NaTlCdF₆ (Imm2); DFT (r2SCAN); crystallographic density D_x 6.44 g/cm3; energy above the convex hull of competing phases 3 meV/atom; atomisation energy per atom 3.45 eV/atom
TaNbN₂ (P-6m2); DFT (r2SCAN); formation energy from the elements -1.34 eV/atom
MgMn2ZnGe2 (P4mm); DFT (r2SCAN); crystallographic density D_x 5.73 g/cm3; energy above the convex hull of competing phases 41 meV/atom; atomisation energy per atom 3.07 eV/atom; total density of states (TDOS) at E_F 0.38 per eV per atom
NaAlS₂ (C2/c); a symmetry test for piezoelectricity; maximum energy harvesting figure of merit e31,f²/ε 0.0 GPa; hydrostatic piezoelectric strain constant 0.0 pC/N; largest shear piezoelectric strain constant 0.0 pC/N; largest squared coupling factor of the thickness-shear mode 0.0 %
Ag3CuF6 (P21/c); r²SCAN+rVV10; net spin moment 0.00 μB per atom
MgFe₂O₄ (Cmcm); r²SCAN+U; formation energy from the elements -2.01 eV/atom; vs experiment: MgFe2O4 (magnesioferrite, cubic, Fd-3m): formation enthalpy = -1430 kJ/mol (298 K)
B₂O₃ (P3₂); hybrid DFT (HSE06); theoretical direct band gap 10.54 eV; crystallographic density D_x 3.16 g/cm3; vs experiment: B2O3 (amorphous): density = 1.844 g/cm³ (291 to 298 K)
ZrPtGe (F-43m), +1% isotropic strain within the (111) plane; DFT (PBEsol); isotropic shear modulus μ (Hill approximation) 63.36 GPa; aggregate Young's modulus Y (VRH) 166.8 GPa; elastic strain energy 3.035 meV/atom; average in-plane stress (σ_xx + σ_yy)/2 (tensile > 0) 2.784 GPa; VRH Poisson's ratio 0.316